Computed values

Calculations on yttrium nickel titanium oxide (Y2NiTiO6) [No. 123] with MACE-MPA-0 (machine-learned potential) (remark: not the ground state) yield a unit cell volume of 115.6 Å³ and a number of atoms in the cell of 10.
Calculations on C7H7N13O7 [No. 2] with r2SCAN+rVV10 yield a unit cell volume of 644.0 Å³, a number of atoms in the cell of 68 and a volume per atom of 9.470 Å³.
Calculations on the Ta-Ni compound TaNi2 [No. 69] with DFT (r2SCAN) yield a unit cell volume (Z = 4) of 155.1 Å³ and a volume per atom of 12.93 Å³.
With r2SCAN+rVV10, we obtain for C5H6BiCl4N [Cc] a unit cell volume of 1027 Å³, a number of formula units Z of 4 and a volume per atom of 15.11 Å³.